According to r2SCAN meta-GGA, tetragonal Ba$_{2}$Ga$_{10}$Pd in I4/mmm has a unit cell volume (26 atoms) of 546.0 Å³.
According to r2SCAN meta-GGA, monoclinic Hg$_{3}$S$_{2}$Se in Cm has a unit-cell volume (Z = 4) of 656.0 Å³.
At the r2SCAN meta-GGA level, orthorhombic ordered Ga$_{0.5}$Al$_{0.5}$P$_{0.5}$Sb$_{0.5}$ in Pmm2 shows a volume of the conventional unit cell (4 atoms) of 97.99 Å³ and a volume per atom of 24.50 Å³.
According to DFT (PBEsol), rhombohedral As$_{6}$Bi$_{2}$Sn$_{3}$ in R3m has a volume of the unit cell (hexagonal axes, 33 atoms) of 811.7 Å³.
According to DFT (PBE), KSe in P-62m has a unit cell volume of 429.2 Å³, a number of atoms in the cell of 12 and a volume per atom of 35.77 Å³.
At the r2SCAN meta-GGA level, L12 CrPd$_{3}$ (remark: not the ground state) shows a volume of the unit cell (4 atoms) of 58.94 Å³ and a volume per atom of 14.74 Å³.
At the PET-OMAD-S (machine-learned potential) level, Ca6As2Cl3Br3 in Pmmm shows a conventional cell volume of 385.3 Å³, a number of formula units Z of 1 and a volume per atom of 27.52 Å³.
At the PET-OMat-S (machine-learned potential) level, trigonal CuNiRh in P3m1 shows a cell volume V (3 atoms) of 37.42 Å³ and a volume per atom of 12.47 Å³.
At the DFT (PBEsol) level, tetragonal ordered Mg$_{0.2}$Zn$_{0.8}$Te in I$\bar{4}$ shows a unit-cell volume (20 atoms) of 579.0 Å³ and a volume per atom of 28.95 Å³.
According to HSE06+D3, Hf3Si2 in P4/mbm has a cell volume of 173.2 Å³ and a number of atoms in the cell of 10.
According to Stillinger-Weber (force field), rhombohedral Cd$_{6}$S$_{3}$Te$_{4}$Zn in R3m has a cell volume (hexagonal axes) of 1219 Å³ and a number of atoms in the cell of 42.
According to DFT (PBEsol), V6NiPt in Pm-3 has a cell volume V (Z = 1) of 103.0 Å³.